| Formula | Space group | Functional | Result |
|---|---|---|---|
| NbFeIrAl | F4̄3m | r²SCAN | shortest Fe–Al distance 2.65 Å; shortest Nb–Fe distance 2.65 Å; shortest Nb–Ir distance 2.65 Å |
| MgVRh₂ | P4/mmm | r²SCAN | shortest V–Rh distance 2.59 Å; shortest Mg–Rh distance 2.70 Å |
| Sc4CNSe2 | P2/m | r²SCAN | shortest Sc–C distance 2.32 Å; shortest Sc–N distance 2.33 Å; shortest Sc–Se distance 2.71 Å |
| Ba₂Co₂F₁₁ | P3₂ | r2SCAN+U | shortest Co–F distance 1.80 Å; closest F–F contact distance 1.95 Å; shortest Ba–F distance 2.61 Å |
| YPd2In2 | P4/nmm | r²SCAN | shortest Pd–In distance 2.62 Å; shortest Y–Pd distance 3.13 Å |
| InTa₅S₈ | C2/m | r²SCAN | shortest Ta–S distance 2.44 Å; shortest In–S distance 3.13 Å |
| BiTiSe₂ | P2/c | r²SCAN | shortest Ti–Se distance 2.55 Å; shortest Bi–Se distance 2.97 Å |
| ScMn6Sn4Ge2 | P6/mmm | r²SCAN | shortest Mn–Ge distance 2.54 Å; shortest Mn–Sn distance 2.83 Å; shortest Sc–Sn distance 2.88 Å |
| Sc4CTe2S | P2/m | r²SCAN | shortest Sc–C distance 2.32 Å; shortest Sc–S distance 2.60 Å; shortest Sc–Te distance 2.86 Å |
| NaSrHoBr₆ | P3̄1c | r2SCAN+rVV10 | shortest Ho–Br distance 2.78 Å; shortest Na–Br distance 2.99 Å; shortest Sr–Br distance 3.03 Å |
| C₂₂H₂₀F₄I₂N₄O₂ | P1̄ | r2SCAN+rVV10 | shortest C–I distance 2.11 Å |
| Zn₁₇In₂ | R3̄m | r²SCAN | closest Zn–Zn contact distance 2.50 Å; shortest Zn–In distance 3.00 Å |
| Nd₃CoGaSe₇ | P6₃ | r²SCAN | shortest Ga–Se distance 2.38 Å; shortest Co–Se distance 2.60 Å; shortest Nd–Se distance 2.96 Å |
| La₂CuAs₃O | Pnma | r²SCAN | shortest La–O distance 2.37 Å; shortest Cu–As distance 2.49 Å; closest As–As contact distance 2.57 Å; shortest La–As distance 3.10 Å |
| Ag₃In₂Ga₂ | C2/m | r²SCAN | closest Ga–Ga contact distance 2.61 Å; shortest Ag–Ga distance 2.74 Å; shortest Ag–In distance 2.81 Å |
| Nb₂FeAl₃ | P6₃/mmc | r²SCAN | shortest Fe–Al distance 2.50 Å; shortest Nb–Al distance 2.94 Å |
| Mg₁₄NbGa | Amm2 | r²SCAN | shortest Mg–Nb distance 3.03 Å; shortest Mg–Ga distance 3.04 Å; closest Mg–Mg contact distance 3.05 Å |
| Sc₄RhZn₃ | P4/mmm | r²SCAN | shortest Sc–Rh distance 2.80 Å; shortest Sc–Zn distance 2.86 Å |
| Fr₂H₂Se | C2/c | r2SCAN+rVV10 | closest H–H contact distance 0.75 Å; shortest Fr–H distance 3.46 Å; shortest Fr–Se distance 3.65 Å |
| AcZnAsO | P4/nmm | r²SCAN | shortest Ac–O distance 2.46 Å; shortest Zn–As distance 2.57 Å |
| TiPtIn2 | Cmcm | r²SCAN | shortest Ti–Pt distance 2.48 Å; shortest Pt–In distance 2.75 Å |
| Pd₇InBi₂ | I4/mmm | r²SCAN | shortest Pd–Bi distance 2.77 Å; shortest Pd–In distance 2.82 Å; closest Pd–Pd contact distance 2.82 Å |
| Ni₁₄RhGa | Amm2 | r²SCAN | closest Ni–Ni contact distance 2.45 Å; shortest Rh–Ga distance 2.48 Å |
| Sc₂NiPdC | P4/mmm | r²SCAN | shortest Ni–C distance 1.80 Å; shortest Sc–C distance 2.28 Å; shortest Sc–Pd distance 2.90 Å |